| Formula | Space group | Functional | Result |
|---|---|---|---|
| monoclinic BaSnS3 | P2_1/c, monoclinic | r2SCAN+rVV10 | magnetic moment 0.0 μB/atom |
| tetragonal GeSe2 | I4_1/amd, tetragonal | HSE | lowest optical phonon at the zone centre (negative if imaginary) -83.12 cm⁻¹ |
| triclinic LiFeV(P2O7)2 | P1, triclinic | r2SCAN+U | mean Bader charge (Li) 0.92 e; mean Bader charge (Fe) 2.08 e; mean Bader charge (V) 2.34 e; mean Bader charge (P) 3.89 e; mean Bader charge (O) -1.49 e |
| tetragonal La2AgZn7 | P-4m2, tetragonal | r²SCAN | electrons per atom (filled shells, La 5d) 2.8; band centre from the Fermi level (filled shells, La 5d) -1.85 eV; electrons per atom (filled shells, La 4f) 0.2; band centre from the Fermi level (filled shells, La 4f) -1.38 eV; electrons per atom (filled shells, Ag 4d) 9.8; band centre from the Fermi level (filled shells, Ag 4d) -5.16 eV |